| formula | symmetry | functional | density of states within about 0.2 eV of the Fermi level [states/eV per atom] |
|---|---|---|---|
| Ti$_{4}$Ni$_{3}$ | P6/mmm | BLYP | 0.998 |